the study of a defect (r²SCAN+rVV10, along one configuration coordinate) predicts that Sb on Te's site in MgTe in F-43m has a room-temperature width of the acceptor's emission band of 0.37 eV and a defect's Huang-Rhys factor of 15.4.